{"formula": "Y3Co2Ni", "sg": "P4/mmm", "xc": "DFT (PBEsol)", "cell volume V [Å³]": 108.7, "number of atoms in the cell": 6, "volume per atom [Å³]": 18.11}
{"formula": "TaRe2Si", "sg": "Fm-3m", "xc": "DFT (r2SCAN)", "cell volume V [Å³]": 235.5, "number of formula units Z": 4, "volume per atom [Å³]": 14.72}